Simulation summary

Compound, Space group, System, Functional, Average isomer shift relative to InSb [mm/s]
Sc5BiSb4, "Immm, No. 71", 121Sb Mössbauer effect, r2SCAN+rVV10, 1.32